HSE06 with spin–orbit coupling run on GaAs/AlP₀.₄₃₇₅Sb₀.₅₆₂₅ heterojunction on GaAs(001) finished: calculated first layer's gap = 1.30 eV, calculated second layer's gap = 1.03 eV